Simulation summary

crystal	space group	theory	n(589 nm, E ⊥ ab)	RI at 589 nm (along b)	refractive index na at 589 nm
K3NdDy2Se6	C2/m	r²SCAN+rVV10 shifted to the HSE06 gap	2.31	2.49	2.49